First-principles data

Task: estimate the PET-OMat-S (machine-learned potential) result for the Al-Sn-Cu compound Al₃SnCu₂ (space group Fmm2, orthorhombic).
Answer: vt (polycrystal) 2.228 km/s and Debye temperature ΘD from the average sound velocity 293.1 K

Task: estimate the SevenNet-0 (machine-learned potential) result for CsKLaBiSe₄ (space group P2/m, monoclinic).
Answer: vt (polycrystal) 1.590 km/s and Debye temperature ΘD from the average sound velocity 162.3 K

Q: What does DFT-PBEsol give for Mg₄BC (space group P3m1, trigonal)?
A: The vt (polycrystal) is 4.411 km/s and the Debye temperature ΘD from the average sound velocity is 594.7 K.

Q: What does PET-OMAD-S (machine-learned potential) give for the Ca-Pd-Pt-In compound Ca₂PdPtIn (space group C2, monoclinic)?
A: The vt (polycrystal) is 1.899 km/s and the Debye temperature ΘD from the average sound velocity is 225.5 K.

Task: estimate the DFT-PBEsol result for lithium indium rhodium oxide (Li₂InRhO₄) (space group P2/m, monoclinic).
Answer: vt (polycrystal) 2.752 km/s and Debye temperature ΘD from the average sound velocity 425.2 K

Task: estimate the DFT-PBEsol result for rubidium nitride (RbN₃) (space group R3̄m, rhombohedral) (remark: doubtful: two programs disagree under PBEsol).
Answer: vt (polycrystal) 1.330 km/s

Task: estimate the DFT-PBEsol result for Mg₁₀N₄SeS₃ (space group P1, triclinic).
Answer: vt (polycrystal) 3.869 km/s and Debye temperature ΘD from the average sound velocity 519.9 K

Task: estimate the DFT (r2SCAN) result for Cr2Fe2PtNi3 (space group I4mm) (remark: doubtful: it relaxed to a cell whose proportions differ from the given one's by over 8%).
Answer: vt (polycrystal) 2.986 km/s and Debye temperature ΘD from the average sound velocity 430.3 K

When Si (Fd-3m) is measured, the transverse speed of sound is 5.32 km/s (298 K, quasi-isotropic). When Si (cubic, Fd-3m) is measured, the Debye temperature is 645 K (single crystal).
Task: estimate the DFT (r2SCAN) result for open-framework Si (Si24) (space group Cmcm).
Answer: vt (polycrystal) 4.950 km/s and Debye temperature ΘD from the average sound velocity 586.5 K

Task: estimate the PET-OMat-S (machine-learned potential) result for the Ti-Al-Ga compound Ti₁₀AlGa (space group C2/m, monoclinic).
Answer: vt (polycrystal) 2.795 km/s and Debye temperature ΘD from the average sound velocity 364.6 K

Task: estimate the DFT-PBEsol result for MnGeF₆ (space group P1̄, triclinic).
Answer: vt (polycrystal) 2.485 km/s and Debye temperature ΘD from the average sound velocity 340.5 K

Q: What does DFT (r2SCAN) give for Ba2BiAsO6 (space group Fm-3m)?
A: The vt (polycrystal) is 3.086 km/s and the Debye temperature ΘD from the average sound velocity is 420.1 K.

Q: What does PET-MAD-S 1.6 (machine-learned potential) give for Sc3Al2AgSe8 (space group R3m)?
A: The vt (polycrystal) is 2.197 km/s and the Debye temperature ΘD from the average sound velocity is 255.4 K.

Q: What does BEEF-vdW give for cesium tin hydride (CsSnH) (space group Ama2, orthorhombic)?
A: The vt (polycrystal) is 1.208 km/s and the Debye temperature ΘD from the average sound velocity is 120.5 K.

Task: estimate the DFT (r2SCAN) result for the Pd-Ag compound Pd₃Ag (space group Cmmm, orthorhombic).
Answer: vt (polycrystal) 2.116 km/s and Debye temperature ΘD from the average sound velocity 284.5 K

Q: What does DFT-PBEsol give for Cd₃ZnSe₃Te (space group Cm, monoclinic)?
A: The vt (polycrystal) is 1.701 km/s and the Debye temperature ΘD from the average sound velocity is 187.6 K.

Task: estimate the DFT-PBEsol result for ZnTa2O6 (space group Imm2).
Answer: vt (polycrystal) 3.163 km/s and Debye temperature ΘD from the average sound velocity 459.8 K

Q: What does MACE-MPA-0 (machine-learned potential) give for calcium cadmium oxide (Ca₃CdO₄) (space group Pm3̄m, cubic)?
A: The vt (polycrystal) is 3.881 km/s and the Debye temperature ΘD from the average sound velocity is 532.2 K.

Task: estimate the EAM (force field) result for the Ti-Al-Ag compound Ti₄AlAg₃ (space group I4/mmm, tetragonal).
Answer: vt (polycrystal) 2.038 km/s and Debye temperature ΘD from the average sound velocity 262.8 K

Task: estimate the PET-OMat-S (machine-learned potential) result for HfZr2N (space group C2).
Answer: vt (polycrystal) 2.827 km/s and Debye temperature ΘD from the average sound velocity 358.2 K

Q: What does SevenNet-l3i5 (machine-learned potential) give for the V-Fe-Ni-Zn compound V₂FeNi₃Zn₆ (space group I4mm, tetragonal)?
A: The vt (polycrystal) is 2.303 km/s and the Debye temperature ΘD from the average sound velocity is 330.9 K.

Q: What does DFT-PBEsol give for lead iridium fluoride (PbIrF₆) (space group R3̄, rhombohedral)?
A: The vt (polycrystal) is 1.120 km/s and the Debye temperature ΘD from the average sound velocity is 145.7 K.

Q: What does DFT-PBEsol give for cesium sodium zinc oxide (CsNaZnO₂) (space group C2/c, monoclinic)?
A: The vt (polycrystal) is 1.977 km/s and the Debye temperature ΘD from the average sound velocity is 260.3 K.

Task: estimate the DFT-PBEsol result for Zr₄Ni₄AlGaSb₂ (space group I4̄, tetragonal).
Answer: vt (polycrystal) 3.298 km/s and Debye temperature ΘD from the average sound velocity 418.4 K

Task: estimate the PET-OMat-S (machine-learned potential) result for Ca4Zn2NiRu3 (space group Cm).
Answer: vt (polycrystal) 2.551 km/s and Debye temperature ΘD from the average sound velocity 309.4 K

Q: What does DFT-PBEsol give for In2Al5As5P2 (space group R3m)?
A: The vt (polycrystal) is 3.009 km/s and the Debye temperature ΘD from the average sound velocity is 348.3 K.